Computed values

## BaNd2Co2Si2 in I4/mmm
a learned potential, on slabs that it relaxed and DFT didn't results
weighted surface energy ⟨γ⟩ from the Wulff construction (slabs optimised with an ML potential, not with DFT): 0.86 J m-2
Wulff area fraction of the main facet family from slabs relaxed with a machine-learning potential but not with DFT: 45 %
flatness of the equilibrium crystal shape from slabs relaxed with a machine-learning potential rather than DFT: 2.08
elongation of the equilibrium crystal shape from slabs relaxed with a machine-learned potential rather than DFT: 1
sphericity of the equilibrium crystal shape from slabs relaxed with a machine-learning potential rather than DFT: 0.85

## orthorhombic Zr-Zn-In compound ZrZnIn in Cmmm
a learned potential, on slabs that it relaxed and DFT didn't results
weighted surface energy ⟨γ⟩ from the Wulff construction (slabs optimised with an ML potential, not with DFT): 1.64 J m-2
Wulff area fraction of the main facet family from slabs relaxed with a machine-learning potential but not with DFT: 44.3 %
flatness of the equilibrium crystal shape from slabs relaxed with a machine-learning potential rather than DFT: 1.05
elongation of the equilibrium crystal shape from slabs relaxed with a machine-learned potential rather than DFT: 1.07
sphericity of the equilibrium crystal shape from slabs relaxed with a machine-learning potential rather than DFT: 0.95